Calculated properties

W$_{2}$Ru$_{2}$CuAl$_{3}$ (P4mm, tetragonal)
functional: rMS-RPBEl
volume of the unit cell: 116.7 Å³
number of formula units Z: 1
volume per atom: 14.59 Å³

CsSCN (Pnma, orthorhombic)
functional: DFT-PBEsol
conventional cell volume (Z = 4): 410.2 Å³

InBAl$_{2}$N$_{4}$ (P-42m, tetragonal)
functional: DFT (LDA)
cell volume V: 80.05 Å³
number of atoms in the cell: 8
volume per atom: 10.01 Å³

CsAsF$_{6}$ (R-3, rhombohedral)
functional: r2SCAN+rVV10
volume of the unit cell (hexagonal axes): 385.4 Å³
number of formula units Z: 3

In (P6/mmm)
functional: PET-OMAD-S (machine-learned potential)
conventional cell volume (3 atoms): 77.14 Å³

CdZn$_{3}$Se$_{4}$ (P-43m, cubic)
functional: r2SCAN+rVV10
unit cell volume: 190.6 Å³
number of formula units Z: 1

LiSrSb (P6$_{3}$/mmc, hexagonal)
functional: r2SCAN+rVV10
unit cell volume: 166.7 Å³
number of formula units Z: 2

Nb$_{3}$SnGe$_{5}$ (C2, monoclinic)
functional: MACE-MPA-0 (machine-learned potential)
cell volume V (18 atoms): 306.4 Å³
volume per atom: 17.02 Å³

PaPt2Ga (Pnma)
functional: DFT-r2SCAN
unit cell volume: 300.0 Å³
number of formula units Z: 4
volume per atom: 18.75 Å³

HfTiRuCu (P4mm, tetragonal)
functional: DFT-PBEsol
unit-cell volume: 60.92 Å³
number of formula units Z: 1

W$_{2}$CrMoO$_{12}$ (P4, tetragonal)
functional: SevenNet-l3i5 (machine-learned potential)
conventional cell volume: 221.7 Å³
number of formula units Z: 1

CsSi$_{4}$(SeH)$_{3}$Se$_{7}$ (P1, triclinic)
functional: r2SCAN+rVV10
cell volume: 508.1 Å³
number of atoms in the cell: 18

Hf$_{2}$MoRu$_{3}$Si$_{3}$ (Amm2, orthorhombic)
functional: DFT-r2SCAN
cell volume (18 atoms): 269.0 Å³
volume per atom: 14.95 Å³

TiSi$_{3}$C$_{4}$ (P-4m2, tetragonal)
functional: DFT-HSE06
unit-cell volume: 87.40 Å³
number of formula units Z: 1

Ba$_{3}$MoO$_{3}$N$_{2}$ (Fmm2, orthorhombic)
functional: r2SCAN+rVV10
unit cell volume (Z = 8): 1302 Å³

CdAlSbSe (R3m, rhombohedral)
functional: r2SCAN-L
conventional cell volume (hexagonal axes): 349.0 Å³
number of atoms in the cell: 12

SiGe (P1, triclinic)
functional: GFN1-xTB (tight binding)
volume of the unit cell (8 atoms): 169.0 Å³
volume per atom: 21.13 Å³

Ga$_{4}$PNSb$_{2}$ (Amm2, orthorhombic)
functional: SCAN+rVV10
conventional cell volume: 342.2 Å³
number of atoms in the cell: 16

Cu$_{3}$AuPd$_{6}$ (C2, monoclinic)
functional: DFT-r2SCAN
volume of the conventional unit cell: 286.4 Å³
number of formula units Z: 2

ZnMn$_{4}$O$_{5}$ (I4/m, tetragonal)
functional: r2SCAN+U
cell volume (Z = 2): 214.4 Å³

UZr3C4 (I4/mmm)
functional: DFT-r2SCAN
cell volume (Z = 2): 218.6 Å³

Hf2MoTiO8 (P-4m2)
functional: PET-OMat-S (machine-learned potential)
cell volume (Z = 1): 128.7 Å³

HfWN (Cm, monoclinic)
functional: DFT (LDA)
volume of the conventional unit cell: 234.4 Å³
number of formula units Z: 6

Pb$_{2}$TiF$_{8}$ (C2/m, monoclinic)
functional: rVV10
unit-cell volume: 357.4 Å³
number of atoms in the cell: 22